formula, space group, theory, result
MoWPt2Pd2, Pmm2, MACE-MPA-0 (machine-learned potential), unit cell volume (12 atoms) 184.0 Å³; volume per atom 15.34 Å³
CsAuF4, Immm, r2SCAN+D3(BJ)-ATM, unit cell volume (Z = 4) 444.5 Å³
SnSi3O8, P2/m, DFT (r2SCAN), cell volume 105.5 Å³; number of atoms in the cell 12
orthorhombic TiZnCu2S4, Pmn21, DFT (r2SCAN), unit cell volume 302.3 Å³; number of atoms in the cell 16
orthorhombic In3B2SbAs4, Imm2, DFT (r2SCAN), conventional cell volume 461.4 Å³; number of atoms in the cell 20
cubic potassium telluride (K2Te), Fm-3m, DFT (LDA), unit cell volume 500.6 Å³; number of atoms in the cell 12; volume per atom 41.72 Å³
tetragonal VMnCs2O4, I-4, r2SCAN+rVV10, volume of the conventional unit cell (16 atoms) 294.2 Å³
monoclinic AuCoSe4, P21/c, PET-MAD-S 1.6 (machine-learned potential), unit-cell volume (12 atoms) 234.4 Å³